Computed values

Ir1 Rh1 Si1 Zn1 (space group F-43m, no. 216)
functional: DFT (r2SCAN)
states at the Fermi level per eV per atom of its element (Rh 4d): 0.65
states at the Fermi level per eV per atom of its element (Ir 5d): 0.47
states at the Fermi level per eV per atom of its element (Zn 3d): 0.006
states at the Fermi level per eV per atom of its element (Si 3p): 0.22

Fe2 Mn1 Si3 (space group Cmmm, no. 65), in the unit cell of MnFe2Ge3
functional: DFT (PBEsol)
longitudinal speed of sound in a polycrystal: 6.938 km/s
transverse speed of sound in a polycrystal: 4.144 km/s
elastic Debye temperature: 566.1 K

Ge1 Rh1 Ta1 (space group F-43m, no. 216)
functional: r²SCAN+rVV10
volume: 17.3 Å³/atom

Al2 C1 N1 O1 Y1 (space group R-3m, no. 166)
functional: DFT (r2SCAN)
volume: 12.2 Å³/atom

RbGd2CuSeS3 (space group Cmcm)
functional: DFT (r2SCAN)
theoretical band gap: 1.10 eV

B2 Be2 O5 (space group Pbcn, no. 60)
functional: TASK
theoretical excess of the least direct gap over the band gap in TASK: 0.28 eV

F2 H1 In1 (space group P6_3/mmc, no. 194)
functional: DFT (PBEsol)
hole mass (harmonic mean over directions): 2.227 m_e
shear modulus (Hill average): 2.56 GPa
Young's modulus (Hill average): 7.41 GPa
elastic constant C11: 26.57 GPa
elastic constant C12: 21.42 GPa

L10 VPt, uniaxial [001] strain of +1%
functional: PET-OMat-S (machine-learned potential)
lowest optical phonon at the zone centre (negative if imaginary): 163.4 cm⁻¹